With DFT (PBEsol), we obtain for Ba3V2O8 (space group R-3m) a unit cell volume (hexagonal axes, 39 atoms) of 602.8 Å³.